Calculated properties

With PBEsol, we obtain for ZnMoF6 [R-3] a unit cell volume (hexagonal axes) of 319.9 Å³ and a number of formula units Z of 3.

With PBEsol, we obtain for rock-salt BaO [Fm-3m] a unit-cell volume (Z = 4) of 165.4 Å³.